Ti5Ir intermetallic in Cmmm
functional: r2SCAN
shear modulus of elasticity: 52 GPa
Young's modulus: 138 GPa

Ni2InSeS2 in Cc
functional: r2SCAN
shear modulus of elasticity: 23.7 GPa
Young's modulus: 63.4 GPa
transverse contraction ratio: 0.33
theoretical density: 5.13 g/cm^3
incompressibility K: 62.6 GPa
universal anisotropy index (5G_V/GR + KV/KR − 6): 1.7

NiAs-type AlAs in P63/mmc
functional: r2SCAN+rVV10
shear modulus of elasticity: 44 GPa
Young's modulus: 113 GPa
experimental value: AlAs (F-43m): shear modulus 42.4 GPa, Young's modulus 116 GPa

CuMn2S3 (copper manganese sulfide) in Ibam
functional: r2SCAN
shear modulus of elasticity: 16 GPa
Young's modulus: 43 GPa

Sr4GeP4 in P-43n
functional: r2SCAN+rVV10
shear modulus of elasticity: 32.9 GPa
Young's modulus: 81.7 GPa
transverse contraction ratio: 0.24
theoretical density: 3.74 g/cm^3
incompressibility K: 53.1 GPa
universal anisotropy index (5G_V/GR + KV/KR − 6): 0.08

LaMg2GaSi in I4mm
functional: r2SCAN
shear modulus of elasticity: 44.0 GPa
Young's modulus: 107 GPa
transverse contraction ratio: 0.22
theoretical density: 4.27 g/cm^3
incompressibility K: 64.0 GPa
universal anisotropy index (5G_V/GR + KV/KR − 6): 0.12

ZrCoGe (zirconium cobalt germanide) in P-62m
functional: r2SCAN
shear modulus of elasticity: 88 GPa
Young's modulus: 222 GPa

LaBiO (lanthanum bismuth oxide) in P4/nmm
functional: r2SCAN+rVV10
shear modulus of elasticity: 27 GPa
Young's modulus: 70 GPa

ErNiB4 (erbium nickel boride) in I4/mmm
functional: r2SCAN
shear modulus of elasticity: 147 GPa
Young's modulus: 354 GPa
transverse contraction ratio: 0.21
theoretical density: 7.59 g/cm^3
incompressibility K: 201 GPa
universal anisotropy index (5G_V/GR + KV/KR − 6): 0.21

Mg5Pd4Zn4 in I4/m
functional: r2SCAN
shear modulus of elasticity: 22.9 GPa
Young's modulus: 63.1 GPa
transverse contraction ratio: 0.38
theoretical density: 6.19 g/cm^3
incompressibility K: 85.6 GPa
universal anisotropy index (5G_V/GR + KV/KR − 6): 2.6

Ti2MnB2 (titanium manganese boride) in P4/mbm
functional: r2SCAN
shear modulus of elasticity: 196 GPa
Young's modulus: 462 GPa
transverse contraction ratio: 0.18
theoretical density: 5.54 g/cm^3
incompressibility K: 238 GPa
universal anisotropy index (5G_V/GR + KV/KR − 6): 0.08

Ta2Fe3Ge in P63/mmc
functional: r2SCAN
shear modulus of elasticity: 105 GPa
Young's modulus: 266 GPa
transverse contraction ratio: 0.27
theoretical density: 12.2 g/cm^3
incompressibility K: 190 GPa
universal anisotropy index (5G_V/GR + KV/KR − 6): 0.23